Computed values

With LAK, we obtain for InNaSe<sub>2</sub> (R-3m) a cell volume (hexagonal axes, Z = 3) of 296.0 Å³ and a volume per atom of 24.67 Å³. With PET-OMat-S (machine-learned potential), we obtain for ordered Hf<sub>1.5</sub>Zr<sub>0.5</sub>S (P-3m1) a unit cell volume of 235.5 Å³ and a number of atoms in the cell of 12. With SevenNet-0 (machine-learned potential), we obtain for Ge<sub>7</sub>C (Cm) (remark: doubtful: it relaxed to a cell whose proportions differ from the given one's by over 8%) a cell volume V of 316.3 Å³ and a number of formula units Z of 2. Calculations on MoTi (Cmmm) with LDA yield a unit cell volume (4 atoms) of 59.93 Å³. With PBEsol, we obtain for NaInO (P4/mmm) a volume of the unit cell (3 atoms) of 49.80 Å³ and a volume per atom of 16.60 Å³. Calculations on Ba<sub>2</sub>HgAsBi (Cmc2<sub>1</sub>) with PBEsol yield a volume of the unit cell (Z = 4) of 689.1 Å³ and a volume per atom of 34.46 Å³. With SOGGA, we obtain for HgCdSn<sub>4</sub>Pb<sub>2</sub>Te<sub>8</sub> (Fmmm) a unit-cell volume of 1923 Å³ and a number of formula units Z of 4. With r2SCAN+rVV10, we obtain for Ho<sub>2</sub>CaTe<sub>2</sub>Se<sub>2</sub> (P2/m) a cell volume of 210.8 Å³ and a number of atoms in the cell of 7. Calculations on ZnTa2O6 (Pbcn) with r2SCAN yield a unit cell volume of 409.3 Å³, a number of formula units Z of 4 and a volume per atom of 11.37 Å³. Calculations on WRbCsF<sub>6</sub> (P3m1) with OFR2 yield a volume of the conventional unit cell of 155.3 Å³ and a number of formula units Z of 1. With PBE, we obtain for K2VBr4 (Pbam) a conventional cell volume (14 atoms) of 454.3 Å³. Calculations on cubic Laves phase Ni<sub>2</sub>Y with PBEsol yield a cell volume V (Z = 8) of 353.1 Å³. Calculations on Ag<sub>2</sub>Ca (Imma) with BEEF-vdW yield a unit cell volume of 296.5 Å³ and a number of formula units Z of 4. With PBE, we obtain for Ti<sub>2</sub>PbBaO<sub>6</sub> (P4/mmm) a cell volume V (Z = 1) of 127.2 Å³. Calculations on FeCuZn6 (P4/mmm) with r2SCAN+rVV10 (remark: not the ground state) yield a unit cell volume (8 atoms) of 103.6 Å³. With r2SCAN, we obtain for ordered Rb<sub>2</sub>Ba<sub>0.5</sub>Sr<sub>0.5</sub>ThO<sub>4</sub> (C2/m) a volume of the unit cell (32 atoms) of 645.4 Å³. Calculations on V3Ga2 (P4/mbm) with r2SCAN yield a unit cell volume of 139.7 Å³ and a number of formula units Z of 2. Calculations on ZrGa<sub>2</sub>AgO<sub>6</sub> (P2<sub>1</sub>/c) with r2SCAN yield a unit cell volume (80 atoms) of 937.6 Å³. Calculations on TiSiCSn (Pmm2) with PET-OMat-S (machine-learned potential) yield a unit cell volume of 70.67 Å³ and a number of atoms in the cell of 4. With HSE06+D3, we obtain for C<sub>2</sub>I<sub>4</sub>O<sub>2</sub>Pt<sub>2</sub> (C2/c) a unit-cell volume of 1227 Å³, a number of atoms in the cell of 40 and a volume per atom of 30.68 Å³. Calculations on WLa<sub>2</sub>O<sub>6</sub> (I4<sub>1</sub>/acd) with HSE06 yield a unit-cell volume of 1082 Å³ and a number of formula units Z of 8. With TM, we obtain for B2 RuAl (Pm-3m) a cell volume V of 26.43 Å³ and a number of formula units Z of 1. With r2SCAN+rVV10, we obtain for Mn<sub>8</sub>CaS<sub>16</sub> (P-3m1) a volume of the unit cell of 482.0 Å³ and a number of atoms in the cell of 25. Calculations on NbTi<sub>2</sub>HfN<sub>4</sub> (P3m1) with revTPSS yield a volume of the unit cell of 83.08 Å³ and a number of formula units Z of 1.